First-principles data

Crystal; Symmetry; Method; Result
PtAgCu2Al6; P3m1, No. 156; HSE03+SOC; cell volume V (Z = 1) 159.2 Å³
sulvanite-type copper niobium sulfide; P-43m, No. 215; GGA-PBE; "cell volume (8 atoms) 170.1 Å³; volume per atom 21.26 Å³"